Calculated properties

Compound  Symmetry  Case  measured  Method  Result
SrFeP2O7  P21/c  at 600 K  -  r2SCAN+U  κ_lat (a axis) 1.5 W m⁻¹ K⁻¹; lattice thermal conductivity along [010] 1.5 W m⁻¹ K⁻¹; c-axis phonon thermal conductivity k_ph 1.2 W m⁻¹ K⁻¹
FeTh₂Se₅  C2/c  for T = 300 K  -  DFT (r2SCAN)  κ_lat (a axis) 1.2 W m⁻¹ K⁻¹; lattice thermal conductivity along [010] 1.0 W m⁻¹ K⁻¹; c-axis phonon thermal conductivity k_ph 1.5 W m⁻¹ K⁻¹
talc-1A (Mg₃Si₄O₁₀(OH)₂)  -  for T = 300 K  thermal conductivity = 2.97 W/(m K) (talc, polycrystal, 293 K, natural aggregate, density 2.79 g/cm3)  r2SCAN+rVV10  c-axis phonon thermal conductivity k_ph 2.8 W m⁻¹ K⁻¹
CaCd₂P₂  P-3m1  for T = 300 K  -  DFT (r2SCAN)  lattice thermal conductivity (k_L) 3.5 W m⁻¹ K⁻¹; lattice thermal conductivity κ_pure of isotopically pure material 3.5 W m⁻¹ K⁻¹; κ_ph with boundary scattering for 100 nm grains 2.0 W m⁻¹ K⁻¹; phonon thermal diffusivity 2.0 mm²/s; constant-volume heat capacity 1.73 MJ/(m³ K); specific-heat-weighted anharmonic phonon linewidth in percent of frequency 2.4
SnTaO₃  C2  for T = 300 K  -  DFT (r2SCAN)  lattice thermal conductivity (k_L) 3.4 W m⁻¹ K⁻¹; lattice thermal conductivity κ_pure of isotopically pure material 3.4 W m⁻¹ K⁻¹; κ_ph with boundary scattering for 100 nm grains 2.5 W m⁻¹ K⁻¹; phonon thermal diffusivity 1.7 mm²/s; constant-volume heat capacity 1.94 MJ/(m³ K); specific-heat-weighted anharmonic phonon linewidth in percent of frequency 2.9
MgSn(AsO₄)₂  C2/m  for T = 600 K  -  DFT (r2SCAN)  lattice thermal conductivity (k_L) 4.4 W m⁻¹ K⁻¹; lattice thermal conductivity κ_pure of isotopically pure material 4.4 W m⁻¹ K⁻¹; κ_ph with boundary scattering for 100 nm grains 3.5 W m⁻¹ K⁻¹; phonon thermal diffusivity 1.4 mm²/s; constant-volume heat capacity 3.04 MJ/(m³ K); specific-heat-weighted anharmonic phonon linewidth in percent of frequency 3.6
BaInAlTe4  P4/nbm  at 300 K  -  r2SCAN+rVV10  κ_lat (a axis) 1.6 W m⁻¹ K⁻¹; lattice thermal conductivity along [010] 1.6 W m⁻¹ K⁻¹; c-axis phonon thermal conductivity k_ph 2.2 W m⁻¹ K⁻¹
Ag2FeSiS4  Pc  at 300 K  -  DFT (r2SCAN)  κ_lat (a axis) 0.69 W m⁻¹ K⁻¹; lattice thermal conductivity along [010] 0.55 W m⁻¹ K⁻¹; c-axis phonon thermal conductivity k_ph 0.66 W m⁻¹ K⁻¹
K₂Sn₂Si₂O₇  P-3m1  for T = 600 K  -  DFT (r2SCAN)  lattice thermal conductivity (k_L) 1.9 W m⁻¹ K⁻¹; lattice thermal conductivity κ_pure of isotopically pure material 2.0 W m⁻¹ K⁻¹; κ_ph with boundary scattering for 100 nm grains 1.7 W m⁻¹ K⁻¹; phonon thermal diffusivity 0.82 mm²/s; constant-volume heat capacity 2.39 MJ/(m³ K); specific-heat-weighted anharmonic phonon linewidth in percent of frequency 5.5
BaMnO₂Se  Cmcm  for T = 300 K  -  DFT (r2SCAN)  κ_lat (a axis) 6.1 W m⁻¹ K⁻¹; lattice thermal conductivity along [010] 2.4 W m⁻¹ K⁻¹; c-axis phonon thermal conductivity k_ph 16 W m⁻¹ K⁻¹
Ba₄SeS₃  Cmmm  for T = 600 K  -  r2SCAN+rVV10  lattice thermal conductivity (k_L) 2.5 W m⁻¹ K⁻¹; lattice thermal conductivity κ_pure of isotopically pure material 2.5 W m⁻¹ K⁻¹; κ_ph with boundary scattering for 100 nm grains 1.7 W m⁻¹ K⁻¹; phonon thermal diffusivity 2.1 mm²/s; constant-volume heat capacity 1.23 MJ/(m³ K); specific-heat-weighted anharmonic phonon linewidth in percent of frequency 5.3
HgBeS₂  I-42d  for T = 600 K  -  DFT (r2SCAN)  lattice thermal conductivity (k_L) 1.0 W m⁻¹ K⁻¹; lattice thermal conductivity κ_pure of isotopically pure material 1.0 W m⁻¹ K⁻¹; κ_ph with boundary scattering for 100 nm grains 0.89 W m⁻¹ K⁻¹; phonon thermal diffusivity 0.51 mm²/s; constant-volume heat capacity 2.06 MJ/(m³ K); specific-heat-weighted anharmonic phonon linewidth in percent of frequency 7.0